Computed values

According to r²SCAN+rVV10, Fm-3m Co(111) on I4/mcm CuAl2(110) has a work of separation per unit area of 3.76 J/m2, a shortest nearest-neighbour distance across the interface of 2.42 angstrom and a ΔΦ (Co relative to CuAl2) of 0.79 eV.

According to r²SCAN+rVV10, I4/mcm CuAl2(211) on P21/c LaTaO4(011) (remark: this method failed a lab check: work of separation) has a work of separation per unit area of 1.09 J/m2.

At the r²SCAN+rVV10 level, I-4 ZnAl2Se4(100) on Fm-3m RbBr(100) shows a work of separation per unit area of 0.14 J/m2, a shortest nearest-neighbour distance across the interface of 3.42 angstrom and a potential step due to the interface dipole of 0.15 eV.

According to r²SCAN+rVV10, Ir(001) bonded to Ta3N5(110) (remark: this method failed its lab check) has an interface separation energy of 2.43 J/m2, a min(W_sep, 2γ_metal) of 2.43 J/m2 and a contact angle of 108 deg.

At the r²SCAN+rVV10 level, I4/mmm Pt2Si(101) on P42/mnm MoO2(001) shows a work of separation per unit area of 1.33 J/m2, a shortest nearest-neighbour distance across the interface of 2.53 angstrom and a ΔΦ (Pt2Si relative to MoO2) of 0.85 eV.

According to r²SCAN+rVV10, AgMg(110) bonded to tetragonal zirconia-structured ZrO2(101) (remark: this method failed a lab check: a work of adhesion's change between two substrates) has an interface separation energy of 0.950 J/m2, a min(W_sep, 2γ_metal) of 0.949 J/m2 and a contact angle of 97.4 deg.

At the r²SCAN+rVV10 level, Fm-3m Cs2TeBr6(111) on P-3m1 Ge2Sb2Te5(0001) shows a work of separation per unit area of 0.23 J/m2, a shortest nearest-neighbour distance across the interface of 3.78 angstrom and a potential step due to the interface dipole of -0.20 eV.

According to r²SCAN+rVV10, Im-3m Ta(100) on Pm-3m Mg3NF3(100) (remark: this method failed a lab check: work of separation) has a work of separation per unit area of 1.31 J/m2.

At the r²SCAN+rVV10 level, R-3m Sb2Te3(0001) on R-3m Bi2Te2Se(0001) shows a work of separation per unit area of 0.32 J/m2 and a shortest nearest-neighbour distance across the interface of 3.92 angstrom.

At the r²SCAN+rVV10 level, Fm-3m PbS(100) on Fm-3m GeTe(100) shows a work of separation per unit area of 0.585 J/m2 and a shortest nearest-neighbour distance across the interface of 2.71 angstrom.

According to r²SCAN+rVV10, R-3m Ba3Nb2O8(0001) on R-3m Cs2O(0001) has a work of separation per unit area of 0.444 J/m2, a shortest nearest-neighbour distance across the interface of 2.49 angstrom and a potential step due to the interface dipole of 0.884 eV.

According to r²SCAN+rVV10, P-3m1 SrMg2N2(0001) on Fm-3m PbS(100) has a work of separation per unit area of 0.78 J/m2, a shortest nearest-neighbour distance across the interface of 2.39 angstrom and a potential step due to the interface dipole of -0.80 eV.

At the r²SCAN+rVV10 level, Fdd2 Y3Ge5(011) on Fm-3m Cu(100) shows a work of separation per unit area of 2.32 J/m2, a shortest nearest-neighbour distance across the interface of 2.34 angstrom and a ΔΦ (Y3Ge5 relative to Cu) of -0.154 eV.

According to r²SCAN+rVV10, R-3m Ti5Al2C3(0001) on Fd-3m MgRh2O4(111) (remark: this method failed a lab check: work of separation) has a work of separation per unit area of 4.51 J/m2.

According to r²SCAN+rVV10, NiAl(110) bonded to Li2O(110) (remark: this method failed a lab check: a work of adhesion's change between two substrates) has an interface separation energy of 1.25 J/m2, a min(W_sep, 2γ_metal) of 1.25 J/m2 and a contact angle of 112 deg.

According to r²SCAN+rVV10, P63/mmc Lu(0001) on Pm-3n Mo3Si(111) has a work of separation per unit area of 4.12 J/m2, a shortest nearest-neighbour distance across the interface of 2.70 angstrom and a ΔΦ (Lu relative to Mo3Si) of -0.731 eV.

At the r²SCAN+rVV10 level, P42/mnm TiO2(101) on Pmmn CrSBr(001) shows a work of separation per unit area of 0.330 J/m2, a shortest nearest-neighbour distance across the interface of 3.11 angstrom and a potential step due to the interface dipole of 0.718 eV.

According to r²SCAN+rVV10, Fm-3m Pd(110) on R-3m TlErS2(0001) (remark: this method failed a lab check: work of separation) has a work of separation per unit area of 1.29 J/m2.

At the r²SCAN+rVV10 level, Ta(110) bonded to HfC(001) shows an interface separation energy of 3.43 J/m2, a min(W_sep, 2γ_metal) of 3.43 J/m2, a contact angle of 78.5 deg and an interfacial distance of 1.83 angstrom.

At the r²SCAN+rVV10 level, Pnma Co2Si(100) on P21/m TaS3(10-1) shows a work of separation per unit area of 2.10 J/m2, a shortest nearest-neighbour distance across the interface of 2.04 angstrom and a ΔΦ (Co2Si relative to TaS3) of -0.82 eV.

According to r²SCAN+rVV10, Im-3m W(100) on P63mc GaN(10-10) (remark: this method failed a lab check: work of separation) has a work of separation per unit area of 3.44 J/m2.

According to r²SCAN+rVV10, P63/mmc MoTe2(0001) on I-42d CuBSe2(110) has a work of separation per unit area of 0.26 J/m2, a shortest nearest-neighbour distance across the interface of 3.52 angstrom and a potential step due to the interface dipole of 0.06 eV.

According to r²SCAN+rVV10, I-42d CuGaSe2(103) on Cmcm Sr3Sn2O7(001) has a work of separation per unit area of 1.50 J/m2, a shortest nearest-neighbour distance across the interface of 1.83 angstrom and a potential step due to the interface dipole of 1.18 eV.

At the r²SCAN+rVV10 level, P-421c Pd4S(110) on P-6m2 WC(10-10), fit 2 shows a work of separation per unit area of 3.85 J/m2, a shortest nearest-neighbour distance across the interface of 1.98 angstrom and a ΔΦ (Pd4S relative to WC) of -0.694 eV.

According to r²SCAN+rVV10, Pm-3n Nb3Pt(100) on P63mc AlN(10-10), fit 2 (remark: this method failed a lab check: work of separation) has a work of separation per unit area of 3.98 J/m2.

At the r²SCAN+rVV10 level, Fm-3m LiBr(100) on C2/c Li3TaO4(001) shows a work of separation per unit area of 0.444 J/m2, a shortest nearest-neighbour distance across the interface of 1.88 angstrom and a potential step due to the interface dipole of 0.681 eV.

At the r²SCAN+rVV10 level, F-43m AlP(110) on Fm-3m BaS(100) shows a work of separation per unit area of 0.474 J/m2, a shortest nearest-neighbour distance across the interface of 2.34 angstrom and a potential step due to the interface dipole of 1.93 eV.

At the r²SCAN+rVV10 level, P4/mcc NbTe4(100) on R-3m AgScO2(11-20) (remark: this method failed a lab check: work of separation) shows a work of separation per unit area of 0.60 J/m2.

At the r²SCAN+rVV10 level, Imma Zn2SnO4(001) [spinel (100)] on Fm-3m LaP(100) shows a work of separation per unit area of 1.71 J/m2, a shortest nearest-neighbour distance across the interface of 2.27 angstrom and a potential step due to the interface dipole of 0.0719 eV.

At the r²SCAN+rVV10 level, Cmcm ScSi(010) on R-3m Bi2Te3(0001) (remark: this method failed a lab check: work of separation) shows a work of separation per unit area of 0.99 J/m2.

At the r²SCAN+rVV10 level, CoAl(110) bonded to Si-terminated Ti3SiC2(0001) shows an interface separation energy of 3.91 J/m2, a min(W_sep, 2γ_metal) of 3.91 J/m2, a contact angle of 62.4 deg and an interfacial distance of 1.80 angstrom.

At the r²SCAN+rVV10 level, Pn-3m SiC2N4(111) on R-3m Sr3V2O8(0001) shows a work of separation per unit area of 1.30 J/m2, a shortest nearest-neighbour distance across the interface of 1.79 angstrom and a potential step due to the interface dipole of 3.20 eV.